DFT results

DFT (r2SCAN) run on lanthanum(III) tungstate (C2/c), (010) surface plane finished: E_vac − E_VBM = 7.7 eV
HISS run on RuSrPF (P4/nmm), (100) surface plane, film thickness 4.0 Å finished: E_vac − E_VBM = 4.3 eV
r2SCAN+rVV10 run on chalcopyrite zinc silicon arsenide, (110) surface plane finished: E_vac − E_VBM = 5.4 eV
DFT (r2SCAN) run on MgZn7O8 (P3m1), (21-30) surface, ending in half a plane of Zn2O2 over half a plane of Zn2O2, half a plane of Zn2O2, MgO (out of MgZnO2) and Zn2O2, from the bulk band edges finished: E_vac − E_VBM = 6.2 eV